Simulation summary

Formula & Space group & Theory & Result \\
\hline
La₂MgPt₃Sn₄ & P-4m2 & DFT (r2SCAN) & average Bader volume of La 23.4 Å³; average Bader volume of Mg 6.6 Å³; average Bader volume of Pt 27.5 Å³; average Bader volume of Sn 24.0 Å³ \\
LaPdPtGa & P-6m2 & DFT (r2SCAN) & average Bader volume of La 21.5 Å³; average Bader volume of Pd 20.8 Å³; average Bader volume of Pt 24.2 Å³; average Bader volume of Ga 16.0 Å³ \\
Sc₂HfRh₅B₂ & P4/mbm & DFT (r2SCAN) & average Bader volume of Sc 10.1 Å³; average Bader volume of Hf 12.6 Å³; average Bader volume of Rh 18.2 Å³; average Bader volume of B 7.9 Å³ \\
La₂Ag₆Ga₃ & P-62m & DFT (r2SCAN) & average Bader volume of La 23.6 Å³; average Bader volume of Ag 21.7 Å³; average Bader volume of Ga 19.4 Å³ \\
NbNi₂B₂ & Cmc2₁ & DFT (r2SCAN) & average Bader volume of Nb 11.9 Å³; average Bader volume of Ni 10.1 Å³; average Bader volume of B 8.2 Å³ \\
Zr5AuZn4 & P4/mmm & DFT (r2SCAN) & average Bader volume of Zr 16.5 Å³; average Bader volume of Au 24.8 Å³; average Bader volume of Zn 19.8 Å³ \\
BiMoO₄F & P2₁/c & DFT (r2SCAN) & average Bader volume of Bi 16.4 Å³; average Bader volume of Mo 10.6 Å³; average Bader volume of O 15.9 Å³; average Bader volume of F 14.8 Å³ \\
Y₂Ni₂Ag & P4/mbm & DFT (r2SCAN) & average Bader volume of Y 15.5 Å³; average Bader volume of Ni 19.8 Å³; average Bader volume of Ag 25.4 Å³ \\
Fr₃CrF₆ & Fm-3m & r2SCAN+U & average Bader volume of Fr 39.0 Å³; average Bader volume of Cr 7.5 Å³; average Bader volume of F 15.9 Å³ \\
Fr₂Au₂Tl & C2/c & DFT (r2SCAN) & average Bader volume of Fr 42.2 Å³; average Bader volume of Au 34.9 Å³; average Bader volume of Tl 35.7 Å³ \\
Ba₂RhPdBi₄ & Amm2 & r2SCAN+rVV10 & average Bader volume of Ba 28.8 Å³; average Bader volume of Rh 23.3 Å³; average Bader volume of Pd 23.6 Å³; average Bader volume of Bi 33.9 Å³ \\
MnFe4 & I4/m & DFT (r2SCAN) & average Bader volume of Mn 12.2 Å³; average Bader volume of Fe 12.4 Å³ \\
Y₃AgAl₈ & R3m & DFT (r2SCAN) & average Bader volume of Y 16.9 Å³; average Bader volume of Ag 22.8 Å³; average Bader volume of Al 20.4 Å³ \\
HfNbSi & Pnma & DFT (r2SCAN) & average Bader volume of Hf 15.1 Å³; average Bader volume of Nb 17.1 Å³; average Bader volume of Si 20.7 Å³ \\
Ca₂MgPd₄Sb₃ & P-4m2 & DFT (r2SCAN) & average Bader volume of Ca 15.0 Å³; average Bader volume of Mg 6.8 Å³; average Bader volume of Pd 24.9 Å³; average Bader volume of Sb 27.2 Å³ \\
CsAuP & Cmce & r2SCAN+rVV10 & average Bader volume of Cs 35.5 Å³; average Bader volume of Au 30.2 Å³; average Bader volume of P 24.5 Å³ \\
SrRh₂Sn & P6₃/mmc & DFT (r2SCAN) & average Bader volume of Sr 19.9 Å³; average Bader volume of Rh 23.7 Å³; average Bader volume of Sn 24.4 Å³ \\
V₂Mo₃ & R-3m & DFT (r2SCAN) & average Bader volume of V 10.9 Å³; average Bader volume of Mo 17.0 Å³ \\
NiRhCuSb & F-43m & DFT (r2SCAN) & average Bader volume of Ni 11.8 Å³; average Bader volume of Rh 16.1 Å³; average Bader volume of Cu 11.2 Å³; average Bader volume of Sb 16.8 Å³ \\
C₁₂H₃₂Br₂CuO₁₀ & P-1 & r2SCAN+rVV10 & average Bader volume of Cu 13.5 Å³; average Bader volume of H 5.5 Å³; average Bader volume of C 7.4 Å³; average Bader volume of O 14.4 Å³; average Bader volume of Br 39.7 Å³ \\
V₂RuPt₈ & C2/m & DFT (r2SCAN) & average Bader volume of V 9.0 Å³; average Bader volume of Ru 13.5 Å³; average Bader volume of Pt 16.4 Å³ \\
FrYTe₄ & P4/nbm & r2SCAN+rVV10 & average Bader volume of Fr 45.7 Å³; average Bader volume of Y 16.4 Å³; average Bader volume of Te 40.1 Å³ \\
Nb₃Mo₃SnSi & R3 & DFT (r2SCAN) & average Bader volume of Nb 14.8 Å³; average Bader volume of Mo 17.1 Å³; average Bader volume of Sn 19.0 Å³; average Bader volume of Si 17.3 Å³ \\
Sr₂HfTe₄ & Pbam & r2SCAN+rVV10 & average Bader volume of Sr 20.8 Å³; average Bader volume of Hf 15.6 Å³; average Bader volume of Te 46.0 Å³ \\